First-principles data

[r2SCAN] monoclinic NaAgPuS3 (sodium silver plutonium sulfide) in P2_1/m, #11: silver site moment = -0.04 Bohr magnetons, plutonium site moment = 4.06 Bohr magnetons
[r2SCAN] monoclinic Y4Hf5N10 (yttrium hafnium nitride) in P2/m, #10: average volume per atom = 14 Å3/atom